First-principles data

According to r2SCAN+rVV10, BaAg2SnSe2S2 [#5] has a slope of ω(P) for the highest-energy phonon of 6.4 cm-1/GPa, a mode Grüneisen parameter of the highest-frequency phonon of 0.70, a min. Grüneisen γ (modes ≥ 50 cm-1) of 0.2 and a bulk modulus B of 37 GPa. At the r2SCAN level, SrP2O6 [#14] shows a slope of ω(P) for the highest-energy phonon of 6.5 cm-1/GPa, a mode Grüneisen parameter of the highest-frequency phonon of 0.25, a min. Grüneisen γ (modes ≥ 50 cm-1) of -0.1 and a bulk modulus B of 52 GPa.